First-principles data

r²SCAN+rVV10 run on In3SbTe2 in Immm, (105) surface finished: γ_surf = 0.5 J/m²
r²SCAN+rVV10 run on Hf6RePb2 in P-62m, (11-21) surface finished: γ_surf = 1.9 J/m²
r2SCAN meta-GGA run on SrAu3Ga4 in P4/mmm, (001) surface, ending in half a plane of Sr over Au finished: γ_surf = 1.0 J/m²
r2SCAN meta-GGA run on HfTiZnN in P63mc, No. 186, (10-10) surface plane finished: γ_surf = 1.6 J/m²
r²SCAN+rVV10 run on CuBS2 in I-42d, (102) surface finished: γ_surf = 0.7 J/m²
r²SCAN+rVV10 run on C10H4O4Pb in P-1, No. 2, (1 0 1) surface plane, terminated by PbO over PbH8C19O5 finished: γ_surf = 0.2 J/m²
r²SCAN+rVV10 run on BiAuCl6 in P-1, No. 2, (1 -1 1) surface plane, terminated by Cl over a half-occupied layer of Au and 3 Cl finished: γ_surf = 0.3 J/m²
r2SCAN meta-GGA run on TaNb6Al in Pmm2, No. 25, (1 1 2) surface plane finished: γ_surf = 2.4 J/m²
r2SCAN meta-GGA run on BaAuAl2Ge in I4mm, No. 107, (1 0 0) surface plane, 6.6 Å thick film finished: γ_surf = 0.9 J/m²
HISS run on TaCu2Al in P4mm, No. 99, (1 1 0) surface plane, 6.0 Å thick film (remark: doubtful: it includes the strain energy of another functional's geometry) finished: γ_surf = 2.1 J/m²
r²SCAN+rVV10 run on U(P2S6)2 in I41/a, No. 88, (1 1 0) surface plane, terminated by a half-occupied layer of S over a half-occupied layer of S, S, P, P, S, S, S, U, S, S, S, P, P, S and 2 S finished: γ_surf = 0.3 J/m²
r2SCAN meta-GGA run on Sn4GeSbI in F222, No. 22, (0 1 1) surface plane finished: γ_surf = 0.2 J/m²